Crystal, Symmetry, System, Functional, Result
Hg7S6Se, R3m, -, Stillinger-Weber (force field), elastic constant C44 21.03 GPa; polycrystalline Poisson's ratio ν (Hill average) 0.342; aggregate compressional wave velocity V_P 3.528 km s⁻¹; transverse wave speed c_T in a polycrystalline solid 1.730 km s⁻¹; Debye temperature Θ_D from the average sound velocity 196.5 K
beta-Ga2O3, -, In–Ti defect pair (In_Ga–Ti_Ga), hybrid DFT (HSE06), complex binding energy (positive means attraction) for In_Ga^{×} + Ti_Ga^{•} → (In_Ga–Ti_Ga)^{•} 0.03 eV; complex binding energy (positive means attraction) for In_Ga^{×} + Ti_Ga^{×} → (In_Ga–Ti_Ga)^{×} 0.01 eV